Computed values

LAK predicts that C15 GdFe2 (space group Fd-3m) has a unit-cell edge length a of 7.603 angstrom. Measurements on it find a = 7.389 Å (MgCu2 type, X-ray diffraction).
r²SCAN with HSE06 band edges predicts that a Co-on-Cd substitution in zinc-blende CdS has a (+/0) CTL above the VBM of 0.24 eV and a (+/0) CTL below the CBM of 1.86 eV.
r2SCAN predicts that tetragonal BaIr2GaSi (space group P4/nmm) has an electric field gradient asymmetry η at the barium nucleus of 0.00, an electric field gradient Vzz at Ga of -0.14 ×10²¹ V/m² and an electric field gradient asymmetry η at the gallium nucleus of 0.00.
r2SCAN predicts that tetragonal BaYPt (space group P4/nmm) has a spontaneous magnetization of 0.018 T and a spin polarisation P(EF) of -2 %.
LDA predicts that monoclinic Ge5Si3C6 (space group Cm) (+1% (001) biaxial strain) has a density of states within about 0.4 eV of the Fermi energy of 0.092 states/eV per atom.
r2SCAN gives MnRhO4 (space group I41md) a mass density of 6.28 g cm⁻³ and an atomization energy per atom of 4.80 eV atom⁻¹.
r2SCAN gives CsSrVO4 (space group P21/m) (remark: elastically unstable) a C44 of 6.4 GPa, a C55 of 11.4 GPa, a C66 of -8.9 GPa, a C15 of -8.5 GPa, a C25 of -0.4 GPa and a C35 of -2.9 GPa.
r2SCAN gives monoclinic TlZnCrSe3 (space group P21/m) a heat of formation of -0.72 eV atom⁻¹.
r2SCAN predicts that tetragonal BaRhZn2Ga (space group P4/mmm) has a real permittivity ε′ at 633 nm of 12 and an imaginary part of the dielectric function at 633 nm of 13.
r2SCAN gives orthorhombic Y2RhSi (space group Amm2) a Drude plasma energy ħΩ_p of 2.91 eV, a vF,rms of 3.56 ×10⁵ m/s, a resistivity–mean free path product (ρλ) of 22.5 ×10⁻¹⁶ Ω m², a plasma frequency along the direction where it is lowest of 2.09 eV, a largest principal value of ωp of 3.39 eV and a ρλ along the most favorable axis of 18.5 ×10⁻¹⁶ Ω m².
r2SCAN predicts that the YGa2/AlGaN2 (000-1) contact has an interfacial energy per unit area (γ_int) of 0.74 J m-2.
r2SCAN predicts that tetragonal Fe2CoNi (space group P4/mmm) has a magnetic moment of 2.17 μB/atom.